First-principles data

## Sc6In5Sn (Immm, #71)
r²SCAN results
largest spin magnetic moment in an atom-centered sphere: 0.45 Bohr magnetons

## InHfF6 (Fm-3m, #225)
r²SCAN results
Néel temperature: 68 K
magnetic ordering temperature in the mean-field approximation: 92 K
Curie–Weiss temperature: -92 K
spin wave (SW) bandwidth W_SW: 48 meV

## La2Cu2AlInGa4 (Pmm2, #25), (100)-plane biaxial strain: +0.75%
vdW-DF-C09 results
near-Fermi-level density of states (DOS, window half-width ≈ 0.2 eV): 0.287 states/eV per atom

## NaVO2F2 (P21, #4)
r²SCAN results
hole eff. mass (b direction): 0.79 m_e
hole eff. mass (5° from [101]): 12 m_e

## MoVS4 (Cm, #8)
r²SCAN+D3(BJ) results
formation energy from the elements: -1.06 eV per atom

## Cs3RbK2Cl6 (C2/m, #12)
HSE06 results
calculated minimum direct energy gap: 6.32 eV
calculated E_g (with SOC): 6.28 eV

## A-site-ordered perovskite SrCu3Sn4O12
r²SCAN results
⟨q_Bader⟩(Sr): 1.60 e
⟨q_Bader⟩(Cu): 1.19 e
⟨q_Bader⟩(Sn): 2.59 e
⟨q_Bader⟩(O): -1.29 e

## L12 Ni3Ge, Ca in dilute solid solution
r²SCAN results
remark: it replaces Ge; with a chemical potential of -0.98 eV for the replaced atom
dissolution energy from the elemental solute: 1.42 eV

## TlIn4I5 (C2/m, #12)
HSE06 results
calculated largest gap near E_F: 1.524 eV
calculated energy of the lowest unoccupied state relative to the highest occupied state: 1.524 eV

## Zn5SeS4 (I-4m2, #119), fluorine at the sulfur position (F_{S}), 4f position, fractional coordinates 0, 0.5, 0.05, optimal growth conditions for forming this defect
r²SCAN with HSE06 band edges results
defect formation energy ΔH_D,q (q = +1, E_F = E_V): -0.49 eV
defect formation energy ΔH_D,q (q = -1, E_F = E_V): 4.13 eV

## stannite-type CuZn2InS4 (101) surface, top layer half a layer of Cu, then S
r²SCAN results
surface energy: 0.60 J m-2

## Sr2Ca3Sb4 (010) surface (P21/c, #14), top layer Sr, then Ca
r²SCAN+rVV10 results
outward relaxation of surface Sr atoms relative to the slab center: -0.29 Å

## SrPuO2(TeO3)2 (C2/m, #12)
r²SCAN+rVV10 results
E_exf: 40.7 meV Å⁻²
per-atom exfoliation energy: 105 meV/atom
monolayer ionization energy: 5.77 eV

## Mg2Rh3Ge (P-3m1, #164)
r²SCAN results
formation energy from the elements: -0.66 eV per atom

## CuScS2 (P3m1, #156)
r²SCAN results
highest phonon frequency ω_max: 399 cm-1
highest zone-center longitudinal optical phonon frequency: 395 cm-1
⟨ω_ph⟩: 210 cm-1
Debye temperature from the mean phonon frequency: 402 K
maximum phonon gap width Δω_max: 0 cm-1
zero-point energy correction: 39.0 meV/atom

## PrPtSb (P63mc, #186)
r²SCAN results
C_abs/V of a small sphere in water (400–700 nm): 16 μm²/μm³
C_abs/V of a small sphere in water (700–1350 nm): 3.8 μm²/μm³

## yttrium tantalate (YTaO4) (P21/c, #14), (11-1) surface plane, top layer O, then O and O, from the bulk band edges
HSE06 results
E_vac − E_CBM: 3.48 eV

## KTiVBr6 (C2/c, #15)
r²SCAN+U+rVV10 shifted to the HSE06 gap results
calculated onset–gap separation (E_onset − E_gap): 0.02 eV
direct optical absorption onset E_onset at 10 μm⁻¹: 4.08 eV
coefficient of direct absorption for 589 nm light: 0.00 per μm
ideal solar cell efficiency for a 0.5 μm thick absorber with direct absorption only: 10.7 %

## Y2Co15Al2 (R-3m, #166)
r²SCAN results
⟨q_Bader⟩(Y): 1.68 e
⟨q_Bader⟩(Co): -0.43 e
⟨q_Bader⟩(Al): 1.57 e

## RhSnTe (P21/c, #14), n-type conduction
HSE06 + spin-orbit coupling results
maximum S²σ/τ at 300 K: 21 ×10¹⁰ W/(m K² s)
maximum S²σ/τ at 600 K: 58 ×10¹⁰ W/(m K² s)
maximum S²σ/τ at 900 K: 88 ×10¹⁰ W/(m K² s)

## Th2Rh2Pb (P4/mbm, #127)
Eliashberg theory (on r²SCAN's linear response, with PBEsol's spin-orbit correction) results
γ (r2SCAN, with SOC correction if any): 9.55 mJ/(mol K²)
T_c (anisotropic Eliashberg, r2SCAN, any SOC correction included): 0.7 K
electron-phonon mass enhancement parameter λ at the r2SCAN level, after any spin-orbit coupling correction: 0.51
r2SCAN superconducting transition temperature from isotropic Eliashberg theory including any spin-orbit correction: 0.7 K
London magnetic penetration depth of the defect-free crystal (r2SCAN plus any SOC correction): 75 nm
r2SCAN superconducting coherence length in the clean limit, including any spin-orbit correction: 556 nm

## BaSr2ZnSi2O8 (P-3m1)
PBEsol+U results
volume per atom: 12.8 Å3/atom

## rock salt hafnium nitride, neutral nitrogen vacancy (V_{N}), N-rich conditions
r²SCAN results
defect formation energy: 3.36 eV

## LiNi5 (P-62m)
r²SCAN results
magnetic moment: 0.53 μB per atom